r2SCAN+U run on monoclinic RbWO(P2O7) [P2_1/c] finished: nearest-neighbour P–O distance = 1.48 angstrom, nearest-neighbour W–O distance = 1.71 angstrom, nearest-neighbour Rb–O distance = 2.81 angstrom
r2SCAN meta-GGA run on monoclinic TlSr2SbO6 [P2_1/c] finished: nearest-neighbour Sb–O distance = 1.99 angstrom, nearest-neighbour Tl–O distance = 2.25 angstrom, nearest-neighbour Sr–O distance = 2.50 angstrom
r2SCAN+rVV10 run on tetragonal Cd4MnSeS4 [I-4] finished: nearest-neighbour Mn–S distance = 2.41 angstrom, nearest-neighbour Cd–S distance = 2.53 angstrom, nearest-neighbour Cd–Se distance = 2.63 angstrom
r2SCAN meta-GGA run on trigonal Rb3RuO5 [P3_121] finished: nearest-neighbour Ru–O distance = 1.76 angstrom, nearest-neighbour Rb–O distance = 2.75 angstrom
r2SCAN meta-GGA run on tetragonal Sr2Au4ZnSi3 [P-4m2] finished: nearest-neighbour Au–Si distance = 2.48 angstrom, nearest-neighbour Au–Zn distance = 2.58 angstrom, nearest-neighbour Sr–Si distance = 3.36 angstrom
r2SCAN+rVV10 run on trigonal Fr2RbBr3 [P-3m1] finished: nearest-neighbour Rb–Br distance = 3.46 angstrom, nearest-neighbour Fr–Br distance = 3.67 angstrom
r2SCAN meta-GGA run on Y2Pd2Ga [Immm] finished: nearest-neighbour Pd–Ga distance = 2.63 angstrom, nearest-neighbour Y–Pd distance = 2.91 angstrom
r2SCAN meta-GGA run on orthorhombic Ta6NbW5 [Immm] finished: nearest-neighbour Ta–W distance = 2.79 angstrom, nearest-neighbour Ta–Nb distance = 2.82 angstrom
r2SCAN meta-GGA run on Li6ZnO4 [P42/nmc] finished: nearest-neighbour Li–O distance = 1.89 angstrom, nearest-neighbour Zn–O distance = 1.98 angstrom
r2SCAN meta-GGA run on Cd2Ge2AsP3 [C2] finished: nearest-neighbour Ge–P distance = 2.34 angstrom, nearest-neighbour Ge–As distance = 2.43 angstrom, nearest-neighbour Cd–P distance = 2.56 angstrom
r2SCAN meta-GGA run on tetragonal La2Ni4GeP3 [P-4m2] finished: nearest-neighbour Ni–Ge distance = 2.35 angstrom, nearest-neighbour Ni–P distance = 2.35 angstrom, nearest-neighbour La–Ni distance = 3.09 angstrom
r2SCAN+U+rVV10 run on monoclinic TlFeCl4 [P2_1/m] finished: nearest-neighbour Fe–Cl distance = 2.21 angstrom, nearest-neighbour Tl–Cl distance = 3.21 angstrom
r2SCAN meta-GGA run on Rh2PdSn [Fm-3m] finished: nearest-neighbour Rh–Pd distance = 2.72 angstrom, nearest-neighbour Rh–Sn distance = 2.72 angstrom
r2SCAN meta-GGA run on CaTh(BO3)2 [R-3] finished: nearest-neighbour B–O distance = 1.38 angstrom, nearest-neighbour Th–O distance = 2.34 angstrom, nearest-neighbour Ca–O distance = 2.37 angstrom
r2SCAN+U run on monoclinic Na2NiOsO6 [P2_1/c] finished: nearest-neighbour Os–O distance = 1.85 angstrom, nearest-neighbour Ni–O distance = 2.02 angstrom, nearest-neighbour Na–O distance = 2.32 angstrom
r2SCAN+U run on monoclinic K2TlCeCl6 [P2_1/c] finished: nearest-neighbour Ce–Cl distance = 2.76 angstrom, nearest-neighbour Tl–Cl distance = 3.11 angstrom, nearest-neighbour K–Cl distance = 3.15 angstrom